Computed values

compound & space group & theory & cell volume V (40 atoms) [Å³] \\
\hline
Cu2Se3 & Fdd2 & r²SCAN & 846.4 \\